First-principles data

Formula & Space group & Functional & Average distance d_avg from B to the 2 nearest atoms [angstrom] \\
\hline
Er4Co4B3C & Fmmm & DFT (PBEsol) & 1.856 \\